{"formula": "Sb2O5", "sg": "C2/c, monoclinic", "case": "gap: G0W0, wavelength: 589, thickness: 500", "xc": "r2SCAN with independent particles and G0W0's gap", "spread in the absorption edge across light polarizations [eV]": 0.17, "absorption coefficient at 589 nm [per μm]": 0.00, "photovoltaic efficiency limit for an absorber thickness of 500 nm [%]": 3.1, "high-frequency dielectric constant ε∞ in the independent-particle approximation": 3.95, "constringence": 22.1}
{"formula": "La2FeGaO6", "sg": "P21/c", "case": "gap: own, wavelength: 413, thickness: 200", "xc": "r2SCAN+U with independent particles and r2SCAN+U's gap", "spread in the absorption edge across light polarizations [eV]": 0.04, "absorption coefficient at 413 nm [per μm]": 3.85, "photovoltaic efficiency limit for an absorber thickness of 200 nm [%]": 4.1, "high-frequency dielectric constant ε∞ in the independent-particle approximation": 5.04}
{"formula": "MgWO4", "sg": "C2/m, monoclinic", "case": "gap: own, wavelength: 589, thickness: 500", "xc": "r2SCAN with independent particles and r2SCANh's gap", "spread in the absorption edge across light polarizations [eV]": 0.44, "absorption coefficient at 589 nm [per μm]": 0.00, "photovoltaic efficiency limit for an absorber thickness of 500 nm [%]": 0.0, "high-frequency dielectric constant ε∞ in the independent-particle approximation": 4.07, "constringence": 24.3}
{"formula": "Ti2O3", "sg": "C2/c", "xc": "r2SCAN+U with independent particles and r2SCAN+U's gap", "spread in the absorption edge across light polarizations [eV]": 0.14, "high-frequency dielectric constant ε∞ in the independent-particle approximation": 6.86, "absorption coefficient at 589 nm [per μm]": 17.07, "photovoltaic efficiency limit for an absorber thickness of 50 nm [%]": 14.9, "experiment": "Ti2O3 (R-3c): electronic permittivity 27.7 (along c, IR reflectance oscillator fit)"}